Simulation summary

Calculations on LaCuSn<sub>3</sub> [Cmmm] with r2SCAN yield a reflectance (450 nm) of 54 %, a reflectance (550 nm) of 56 %, a reflectance (633 nm) of 57 % and a reflectance (650 nm) of 58 %.

Calculations on CaEuCu2Sb2 [P-3m1] with r2SCAN yield a reflectance (450 nm) of 50 %, a reflectance (550 nm) of 53 %, a reflectance (633 nm) of 48 % and a reflectance (650 nm) of 47 %.

With r2SCAN+rVV10, we obtain for LaY2Se3 [Immm] a reflectance (450 nm) of 16 %, a reflectance (550 nm) of 44 %, a reflectance (633 nm) of 59 % and a reflectance (650 nm) of 61 %.

With r2SCAN, we obtain for La<sub>2</sub>ScRh<sub>3</sub>Sb<sub>4</sub> [P-4m2] a reflectance (450 nm) of 41 %, a reflectance (550 nm) of 43 %, a reflectance (633 nm) of 43 % and a reflectance (650 nm) of 43 %.

With r2SCAN, we obtain for YAg<sub>4</sub>Al<sub>2</sub> [I4/mmm] a reflectance (450 nm) of 58 %, a reflectance (550 nm) of 54 %, a reflectance (633 nm) of 54 % and a reflectance (650 nm) of 55 %.

With r2SCAN, we obtain for Zr<sub>3</sub>Pd<sub>2</sub>PtAl<sub>3</sub> [P-62m] a reflectance (450 nm) of 53 %, a reflectance (550 nm) of 58 %, a reflectance (633 nm) of 58 % and a reflectance (650 nm) of 59 %.

Calculations on Sr<sub>2</sub>AuIn [P2<sub>1</sub>/m] with r2SCAN yield a reflectance (450 nm) of 41 %, a reflectance (550 nm) of 62 %, a reflectance (633 nm) of 67 % and a reflectance (650 nm) of 68 %.

With r2SCAN, we obtain for Sc<sub>6</sub>FeS<sub>2</sub> [P-62m] a reflectance (450 nm) of 44 %, a reflectance (550 nm) of 48 %, a reflectance (633 nm) of 50 % and a reflectance (650 nm) of 50 %.

Calculations on MnIrPdAl [I-4m2] with r2SCAN yield a reflectance (450 nm) of 57 %, a reflectance (550 nm) of 59 %, a reflectance (633 nm) of 60 % and a reflectance (650 nm) of 60 %.

With r2SCAN, we obtain for Sr<sub>2</sub>Ag<sub>4</sub>GaAl<sub>3</sub> [P-4m2] a reflectance (450 nm) of 67 %, a reflectance (550 nm) of 76 %, a reflectance (633 nm) of 75 % and a reflectance (650 nm) of 76 %.

With r2SCAN, we obtain for Sc<sub>5</sub>Se<sub>7</sub> [C2/m] a reflectance (450 nm) of 37 %, a reflectance (550 nm) of 31 %, a reflectance (633 nm) of 27 % and a reflectance (650 nm) of 26 %.

With r2SCAN, we obtain for La2Ir3PtSi4 [P-4m2] a reflectance (450 nm) of 36 %, a reflectance (550 nm) of 44 %, a reflectance (633 nm) of 54 % and a reflectance (650 nm) of 57 %.

Calculations on Ti4Fe3Co2 [P-3m1] with r2SCAN yield a reflectance (450 nm) of 52 %, a reflectance (550 nm) of 51 %, a reflectance (633 nm) of 51 % and a reflectance (650 nm) of 52 %.

Calculations on La2ON [R-3m] with r2SCAN yield a reflectance (450 nm) of 11 %, a reflectance (550 nm) of 1 %, a reflectance (633 nm) of 72 % and a reflectance (650 nm) of 78 %.

Calculations on ScZrCS [P-3m1] with r2SCAN yield a reflectance (450 nm) of 37 %, a reflectance (550 nm) of 34 %, a reflectance (633 nm) of 36 % and a reflectance (650 nm) of 35 %.

Calculations on AgIn3 [P4/mmm] with r2SCAN yield a reflectance (450 nm) of 89 %, a reflectance (550 nm) of 88 %, a reflectance (633 nm) of 88 % and a reflectance (650 nm) of 88 %.

With r2SCAN, we obtain for CaMgZnAl [F-43m] a reflectance (450 nm) of 55 %, a reflectance (550 nm) of 73 %, a reflectance (633 nm) of 73 % and a reflectance (650 nm) of 73 %.

With r2SCAN, we obtain for Sr<sub>2</sub>MgZn<sub>3</sub>Ge<sub>4</sub> [P-4m2] a reflectance (450 nm) of 52 %, a reflectance (550 nm) of 44 %, a reflectance (633 nm) of 42 % and a reflectance (650 nm) of 42 %.

With r2SCAN, we obtain for VMo2 [I4/mmm] a reflectance (450 nm) of 59 %, a reflectance (550 nm) of 59 %, a reflectance (633 nm) of 58 % and a reflectance (650 nm) of 59 %.

Calculations on TaNbCrFe [F-43m] with r2SCAN yield a reflectance (450 nm) of 59 %, a reflectance (550 nm) of 64 %, a reflectance (633 nm) of 63 % and a reflectance (650 nm) of 62 %.

With r2SCAN, we obtain for YScRu [I4mm] a reflectance (450 nm) of 44 %, a reflectance (550 nm) of 47 %, a reflectance (633 nm) of 51 % and a reflectance (650 nm) of 52 %.

With r2SCAN+rVV10, we obtain for ThSbSe [P4/nmm] a reflectance (450 nm) of 41 %, a reflectance (550 nm) of 32 %, a reflectance (633 nm) of 34 % and a reflectance (650 nm) of 36 %.

With r2SCAN, we obtain for Ba2LaPdO6 [Fm-3m] a reflectance (450 nm) of 25 %, a reflectance (550 nm) of 19 %, a reflectance (633 nm) of 15 % and a reflectance (650 nm) of 15 %.

Calculations on Nb<sub>3</sub>B<sub>2</sub>S [P6<sub>3</sub>/mmc] with r2SCAN yield a reflectance (450 nm) of 47 %, a reflectance (550 nm) of 50 %, a reflectance (633 nm) of 52 % and a reflectance (650 nm) of 53 %.